Calculated properties

| Compound | Symmetry | System | Functional | Mean electron effective mass [m_e] |
|---|---|---|---|---|
| Ce(HCO2)3 | R3m | - | r2SCAN+U | 41.00 |
| Zn4As3P5 | P1 | - | DFT (r2SCAN) | 0.51 |
| NaBa2Sr2B3N6 | Fmmm | on the lattice of NaSr2Pb2B3N6 | revTPSS | 0.38 |
| PbAl2Si2O8 | P-3 | - | r2SCAN+rVV10 | 0.62 |
| Cs2CrSe2S | C2/c | - | r2SCAN+rVV10 | 2.50 |
| C12H16BrNO3 | P-1 | - | r2SCAN+rVV10 | 5.70 |
| Li3ScTi2S6 | P-1 | - | DFT (r2SCAN) | 1.20 |
| Ba8In8O19 | Cm | - | DFT (r2SCAN) | 0.55 |